Simulation summary

| crystal | space group | system | theory | remark | result |
|---|---|---|---|---|---|
| tetragonal CuAuF4 | I4/mcm | - | r²SCAN | - | E_form -1.3 eV per atom |
| monoclinic InGaZnO4 (indium gallium zinc oxide) | P2/m | Si at the Ga position complexed with Ga on the Zn site, chemically ordered alloy | HSE | - | complex binding energy for (Ga_Zn-Si_Ga)^2+ formed from Ga_Zn^+ + Si_Ga^+ (isolated defects minus complex) -0.26 eV |
| tetragonal Mg2TeSe | I-42d | Se monovacancy, growth conditions most conducive to defect formation | r2SCAN+rVV10 with HSE06 band edges | further charges may be stable | formation energy E_f of the defect with charge +2 for a Fermi level at the top of the valence band -1.47 eV; formation energy E_f of the defect with charge +1 for a Fermi level at the top of the valence band 0.11 eV; formation energy E_f of the defect with charge 0 for a Fermi level at the top of the valence band 1.55 eV; formation energy E_f of the defect with charge -1 for a Fermi level at the top of the valence band 4.61 eV; formation energy E_f of the defect with charge -2 for a Fermi level at the top of the valence band 8.42 eV |
| orthorhombic CaPdAu4 | Amm2 | - | LDA | - | density of states within about 0.4 eV of the Fermi energy 0.282 states/eV per atom |
| orthorhombic MgCdSe2 | Pmc2_1 | holes | HSE06 with spin–orbit coupling | - | Seebeck coefficient α for a doping density of 1e+18/cm³ at 300 K 549 μV K⁻¹; Seebeck coefficient α for a doping density of 1e+19/cm³ at 300 K 353 μV K⁻¹; Seebeck coefficient α for a doping density of 1e+20/cm³ at 300 K 174 μV K⁻¹; Seebeck coefficient α for a doping density of 1e+21/cm³ at 300 K 50 μV K⁻¹ |
| YbRh2Ge2 | I4/mmm | - | r²SCAN | - | worst-axis resistivity scaling figure of merit ρ_0 × λ 19.4 ×10⁻¹⁶ Ω m² |
| Bi2Te3/HfSSe heterobilayer | - | - | r2SCAN+rVV10 with HSE06 band edges | this method failed a lab check: barrier for holes | E_v(HfSSe) - E_v(Bi2Te3) -0.512 eV |
| monoclinic LiBi4Nb3O14 | C2/c | - | r²SCAN | - | Bi 6s PDOS per atom integrated over occupied states 1.8; occupied Bi 6s band centre relative to the VBM -7.90 eV; Bi 6p PDOS per atom integrated over occupied states 1.3; occupied Bi 6p band centre relative to the VBM -3.63 eV; Nb 4d PDOS per atom integrated over occupied states 2.5; occupied Nb 4d band centre relative to the VBM -3.91 eV |